First-principles data

WMoS4 [#187] | GFN1-xTB (tight binding) (remark: doubtful: it relaxed to a cell whose proportions differ from the given one's by over 8%) | unit cell volume (6 atoms): 103.8 Å³ | volume per atom: 17.30 Å³
GaAl2P2As [#156] | DFT (PBEsol) | unit cell volume: 127.0 Å³ | number of atoms in the cell: 6
AgZnGa2 [#15] | r2SCAN meta-GGA | unit cell volume (16 atoms): 270.1 Å³
PtCuZn3 [C2/c] | PET-OMat-S (machine-learned potential) | unit cell volume (20 atoms): 280.3 Å³